SrPdCu4 in P-6m2, hexagonal was studied in r2SCAN, where its cell volume V (6 atoms) equals 97.14 Å³ and its volume per atom equals 16.19 Å³.